Simulation summary

tetragonal Sn2InAg(110) surface [No. 123], 4.7 Å film by PBEsol -> WF 4.44 eV
MgCdGe2P4 [I-4] by r2SCAN -> hydrostatic bulk modulus 72.6 GPa
Sr2CdAs2 [Cmc21] by r2SCAN+SOC (remark: The undoped crystal's own electrons and holes change the coefficient by 10 μV/K or more up to 10¹⁸ per cm³ at 900 K, and the second set's often at heavier doping and lower temperature too. Those values hang on the gap, and on giving electrons and holes the same relaxation time. r2SCAN usually makes a gap too narrow. HSE06 gives these bands a gap of 1.19 eV) -> intrinsic Seebeck coefficient at 600 K -481 μV K⁻¹, intrinsic Seebeck coefficient at 900 K -341 μV K⁻¹
trigonal InAgAu2Cu [No. 156] by rev-vdW-DF2 -> electronic DOS in a window of about ±0.2 eV centered on the Fermi energy 0.296 states/eV per atom
tetragonal SnZnHfSc [No. 99] by rev-vdW-DF2 -> electronic DOS in a window of about ±0.2 eV centered on the Fermi energy 1.035 states/eV per atom, mean magnitude of the group velocity on the Fermi surface 2.483 10⁵ m/s
ZrSn2C3 [Imm2] by PET-OMat-S (machine-learned potential) -> lowest q = 0 optical phonon frequency ν_opt (minus sign if imaginary) 117.4 cm⁻¹, average κ_L at 300 K 54.33 W/(m K), average κ_L at 300 K (isotopically pure) 72.03 W/(m K)
Li2CePuF8 [I-4] by r2SCAN+U -> E_hull 40 meV/atom, mass density 5.71 g/cm³
tetragonal In8Ag [No. 139] by r2SCAN -> bulk modulus B 46 GPa
monoclinic RbO2F2 [No. 12] by HSE06 (remark: doubtful: it includes the strain energy of another functional's geometry) -> E_form -0.77 eV/atom
tetragonal Zn4AuAg3Ba2 [No. 115] by r2SCAN -> plasma energy ħω_p 4.36 eV, r.m.s. Fermi speed 6.45 ×10⁵ m/s, ρ_0λ product 17.7 ×10⁻¹⁶ Ω m², minimum plasma energy ħω_p 3.64 eV, max. plasma freq. 4.68 eV, resistivity scaling figure of merit ρλ for the best axis 15.3 ×10⁻¹⁶ Ω m²
tetragonal ScAgGeS4 [No. 82] by SOGGA (remark: doubtful: it relaxed to a cell whose proportions differ from the given one's by over 8%) -> atomic volume 23.6 Å³ per atom
hexagonal AlGaPt2Mg4 [No. 187] by r2SCAN -> interband contribution to ε_2 at 0.5 eV 7.7, interband contribution to ε_2 at 0.75 eV 10, interband contribution to ε_2 at 1 eV 22, interband contribution to ε_2 at 1.25 eV 16, interband contribution to ε_2 at 1.5 eV 11, interband contribution to ε_2 at 2 eV 15
orthorhombic Mo2NbGe6 [No. 21] by r2SCAN -> atomic volume 15.4 Å³ per atom
triclinic GaIBr [No. 1] by r2SCAN+rVV10 -> 4s-projected electron count per Ga site in the occupied bands 1.1, occupied Ga 4s band centre relative to the VBM -6.15 eV, 4p-projected electron count per Ga site in the occupied bands 1.7, 5p-projected electron count per I site in the occupied bands 5.1, occupied I 5p band centre relative to the VBM -1.58 eV, 4p-projected electron count per Br site in the occupied bands 5.3
Na2CaMoF8 [Pmmm] by r2SCAN+U shifted to the HSE06 gap -> direct optical absorption onset E_onset at 1 μm⁻¹ 4.65 eV, calculated absorption onset relative to the band gap 1.36 eV, direct optical absorption onset E_onset at 10 μm⁻¹ 6.01 eV, linear absorption coefficient (direct transitions, 589 nm) 0.00 per μm, η_max of an ideal 0.5 μm thick solar cell (direct transitions only) 0.0 %
triclinic Ga3Ba3N5(-111) surface [No. 2] by r2SCAN -> surface energy σ 0.66 J/m2